First-principles data

* CaAl$_{4}$S$_{7}$ in Pmn2$_{1}$, orthorhombic, missing sulfur atom, site multiplicity 4, Wyckoff letter b, coordinates 0.12, 0.31, 0.31: hybrid DFT (HSE06) (remark: further charges may be stable) transition level above valence band (+2/0) 1.64 eV, transition level below conduction band (+2/0) 2.88 eV, transition level above valence band (0/-2) 3.98 eV, transition level below conduction band (0/-2) 0.54 eV